BaCaSbF (space group P4/nmm, tetragonal)
functional: r2SCAN
calculated energy band gap: 1.47 eV

K11Cd2Sb5 (space group P-1, triclinic)
functional: HSE06
calculated energy band gap: 1.21 eV

4H-SiC (space group P63mc), +1.5% shear strain between [1-100] and [11-20]
functional: GFN1-xTB (tight binding)
calculated energy band gap: 2.35 eV
measured: unstrained SiC (4H, P63mc): band gap = 3.2 eV (298 K)

Ta6CrRu (space group I4/mmm), (100) surface, 6.7 Å film
functional: vdW-DF-cx
calculated energy band gap: 0.00 eV